{"formula": "orthorhombic FeZr₃C", "sg": "Cmcm", "xc": "DFT-r2SCAN", "d_NN(Zr–C) [Å]": 2.31, "d_NN(Zr–Fe) [Å]": 2.70}
{"formula": "ZrCoAl4", "sg": "Pmma", "xc": "DFT-r2SCAN", "orbital-resolved DOS at E_F for Zr 4d (eV⁻¹ per Zr atom)": 1.65, "orbital-resolved DOS at E_F for Co 3d (eV⁻¹ per Co atom)": 0.97, "orbital-resolved DOS at E_F for Al 3p (eV⁻¹ per Al atom)": 0.19}